formula, space group, functional, result
diindium trioxide, "Pbcn, no. 60", r2SCAN+D4, cell volume 245.1 Å³; number of atoms in the cell 20; volume per atom 12.26 Å³
Ba2Ag2Sn, "C2/c, no. 15", r2SCAN, volume of the conventional unit cell (Z = 4) 618.7 Å³
InMo3N5, "P3m1, no. 156", r2SCAN, unit cell volume (Z = 8) 794.2 Å³
monostrontium ruthenate, "P21/m, no. 11", LDA, cell volume 120.1 Å³; number of formula units Z 2
strontium molybdate(VI), "P21/c, no. 14", r2SCAN, unit-cell volume 373.2 Å³; number of atoms in the cell 24
In6N2P3As, "P3m1, no. 156", PBEsol, unit cell volume 267.1 Å³; number of formula units Z 1
NiAl3Ge3, "P-3m1, no. 164", r2SCAN, cell volume 534.0 Å³; number of atoms in the cell 28
SrRhCu2Ga4, "R-3m, no. 166", r2SCAN, "unit-cell volume (hexagonal axes, Z = 3) 426.2 Å³"
Rb2PdBr5, "P4/mmm, no. 123", HSEsol, cell volume 274.8 Å³; number of atoms in the cell 8
FeNiB2, "I-4m2, no. 119", PBEsol, unit cell volume (Z = 4) 124.6 Å³; volume per atom 7.790 Å³
HfMoCN, "P-6, no. 174", r2SCAN, unit cell volume (12 atoms) 142.6 Å³
Zr7Co4As8, F-43m, r2SCAN, unit cell volume 1471 Å³; number of atoms in the cell 76; volume per atom 19.35 Å³
Cr3SiB4, "Pmmm, no. 47", r2SCAN, unit-cell volume 66.80 Å³; number of formula units Z 1
CaGe, "Pnma, no. 62", r2SCAN, unit-cell volume (8 atoms) 196.9 Å³; volume per atom 24.61 Å³
CdAl7, Fm-3m, PBEsol, unit cell volume 543.2 Å³; number of formula units Z 4; volume per atom 16.97 Å³
Pt2S2SeTe, "P21/m, no. 11", r2SCAN+D3(BJ), unit cell volume 254.6 Å³; number of formula units Z 2
TiAlMoNi, "Cmm2, no. 35", SG4, conventional cell volume (24 atoms) 332.2 Å³
Mg9AgIn2, "P4/mmm, no. 123", r2SCAN, conventional cell volume 257.3 Å³; number of atoms in the cell 12; volume per atom 21.44 Å³
copper chromium disulfide, "R3m, no. 160", SevenNet-l3i5 (machine-learned potential), conventional cell volume (hexagonal axes) 197.4 Å³; number of atoms in the cell 12
Y2HfCu4Ge4, "Immm, no. 71", r2SCAN, unit cell volume 367.8 Å³; number of formula units Z 2; volume per atom 16.72 Å³
magnesium monosulfide, "P63/mmc, no. 194", r2SCAN+rVV10, unit cell volume (4 atoms) 83.80 Å³
W3Mo2, C2/m, PBEsol, unit-cell volume (10 atoms) 155.2 Å³
AuIn2AsS2, "I-4m2, no. 119", mBEEF, unit cell volume (Z = 2) 307.5 Å³; volume per atom 25.62 Å³
CaInCl3, "R3m, no. 160", PBEsol, "volume of the unit cell (hexagonal axes, 15 atoms) 461.1 Å³"